First-principles data

Ba3ZnAs2O (P4/mmm) (at 1 GPa) was studied in DFT-PBEsol, where its onset of the high-absorption region (α ≥ 10/μm) equals 1.613 eV, its spectral reflectance at 589 nm equals 26.74 %, its optical constant n at 589 nm equals 2.969, its extinction coefficient k at 589 nm equals 0.677, its optical constant n at 193 nm equals 1.342 and its extinction coefficient k at 193 nm equals 1.665.
Cd2Pb3S3Se2 (R-3m, #166) (at the lattice parameters of Mg2Pb3S3Se2) was studied in DFT-r2SCAN, where its onset of the high-absorption region (α ≥ 10/μm) equals 2.009 eV, its spectral reflectance at 589 nm equals 43.12 %, its optical constant n at 589 nm equals 4.715, its extinction coefficient k at 589 nm equals 0.705, its optical constant n at 193 nm equals 1.147 and its extinction coefficient k at 193 nm equals 1.766.
Within DFT-r2SCAN, ZnIn2GeN4 (Fmm2, #42) is found to have an onset of the high-absorption region (α ≥ 10/μm) of 2.611 eV, a spectral reflectance at 589 nm of 19.09 %, an optical constant n at 589 nm of 2.515, an extinction coefficient k at 589 nm of 0.277, an optical constant n at 193 nm of 2.269 and an extinction coefficient k at 193 nm of 1.196.
BaGeAs2O8 (C2/m, #12) (+0.8% equibiaxial strain in (001)) was studied in HSE12, where its onset of the high-absorption region (α ≥ 10/μm) equals 6.693 eV, its spectral reflectance at 589 nm equals 7.022 %, its optical constant n at 589 nm equals 1.721, its extinction coefficient k at 589 nm equals 0.000, its optical constant n at 193 nm equals 2.032 and its extinction coefficient k at 193 nm equals 0.059.
tetragonal BaTiO3 (P4mm, #99) was studied in DD-PBE0, where its onset of the high-absorption region (α ≥ 10/μm) equals 4.183 eV, its spectral reflectance at 589 nm equals 15.62 %, its optical constant n at 589 nm equals 2.307, its extinction coefficient k at 589 nm equals 0.000, its optical constant n at 193 nm equals 1.636 and its extinction coefficient k at 193 nm equals 1.155. Measurements on BaTiO3 (P4mm) find a refractive index of 2.39 (single crystal, wavelength not explicitly stated).
Au2CdGeS4 (Pmn2_1, #31) was studied in DFT-PBEsol, where its onset of the high-absorption region (α ≥ 10/μm) equals 2.127 eV, its spectral reflectance at 589 nm equals 33.23 %, its optical constant n at 589 nm equals 3.668, its optical constant n at 193 nm equals 1.891 and its extinction coefficient k at 193 nm equals 1.904.
Within DSH, BeMnS2 (I-42d, #122) (4.5 GPa) is found to have an onset of the high-absorption region (α ≥ 10/μm) of 5.035 eV, a spectral reflectance at 589 nm of 15.06 %, an optical constant n at 589 nm of 2.268, an extinction coefficient k at 589 nm of 0.000, an optical constant n at 193 nm of 2.124 and an extinction coefficient k at 193 nm of 0.783.
Within B3LYP, La2LuAlO6 (I4/m) is found to have an onset of the high-absorption region (α ≥ 10/μm) of 6.338 eV, a spectral reflectance at 589 nm of 11.57 %, an optical constant n at 589 nm of 2.031, an extinction coefficient k at 589 nm of 0.000, an optical constant n at 193 nm of 2.860 and an extinction coefficient k at 193 nm of 0.241.
Zn2C (Fm-3m, #225) was studied in DFT-HSE06, where its onset of the high-absorption region (α ≥ 10/μm) equals 2.293 eV, its spectral reflectance at 589 nm equals 31.06 %, its extinction coefficient k at 589 nm equals 0.372, its optical constant n at 193 nm equals 2.559 and its extinction coefficient k at 193 nm equals 2.406.
Within DFT-r2SCAN, CdHfN2 (I41/amd) is found to have an onset of the high-absorption region (α ≥ 10/μm) of 3.122 eV, a spectral reflectance at 589 nm of 28.06 %, an optical constant n at 589 nm of 3.252, an extinction coefficient k at 589 nm of 0.043, an optical constant n at 193 nm of 2.211 and an extinction coefficient k at 193 nm of 1.396.
Within HSE12s, K2H4CoTe2O10 (P-1) is found to have an onset of the high-absorption region (α ≥ 10/μm) of 2.672 eV, a spectral reflectance at 589 nm of 19.52 %, an optical constant n at 589 nm of 2.583, an extinction coefficient k at 589 nm of 0.000, an optical constant n at 193 nm of 1.681 and an extinction coefficient k at 193 nm of 0.593.
InS (Pnnm, #58) was studied in DFT (LDA) (remark: doubtful: it relaxed to a cell whose proportions differ from the given one's by over 8%), where its onset of the high-absorption region (α ≥ 10/μm) equals 1.783 eV, its spectral reflectance at 589 nm equals 36.98 %, its optical constant n at 589 nm equals 4.011, its extinction coefficient k at 589 nm equals 0.588, its optical constant n at 193 nm equals 1.823 and its extinction coefficient k at 193 nm equals 2.178.
Sn4Hg2Se2STe3 (Pm, #6) was studied in evGW0@r2SCAN, where its onset of the high-absorption region (α ≥ 10/μm) equals 1.383 eV, its spectral reflectance at 589 nm equals 51.19 %, its optical constant n at 589 nm equals 4.186, its extinction coefficient k at 589 nm equals 2.722, its optical constant n at 193 nm equals 1.317 and its extinction coefficient k at 193 nm equals 1.657.
Within DFT-HSE06, CsCl-type SrTe (Pm-3m) (at 2 GPa) is found to have an onset of the high-absorption region (α ≥ 10/μm) of 2.530 eV, a spectral reflectance at 589 nm of 24.75 %, an optical constant n at 589 nm of 2.980, an extinction coefficient k at 589 nm of 0.024, an optical constant n at 193 nm of 1.584 and an extinction coefficient k at 193 nm of 2.113. Experiment gives SrTe (Fm-3m) at ambient pressure a refractive index of 2.367 (at 656 nm).
Within DFT-PBEsol, Be2Zn2STe3 (Pmm2, #25) (1 GPa) is found to have an onset of the high-absorption region (α ≥ 10/μm) of 2.848 eV, a spectral reflectance at 589 nm of 28.16 %, an optical constant n at 589 nm of 3.260, an extinction coefficient k at 589 nm of 0.072, an optical constant n at 193 nm of 1.664 and an extinction coefficient k at 193 nm of 2.697.
Within DFT-r2SCAN, ZnGeP2 (Pmn2_1, #31) is found to have an onset of the high-absorption region (α ≥ 10/μm) of 1.898 eV, a spectral reflectance at 589 nm of 36.66 %, an optical constant n at 589 nm of 3.981, an extinction coefficient k at 589 nm of 0.573, an optical constant n at 193 nm of 1.652 and an extinction coefficient k at 193 nm of 2.684. In the lab, ZnGeP2 (chalcopyrite, I-42d) shows a refractive index of 3.09.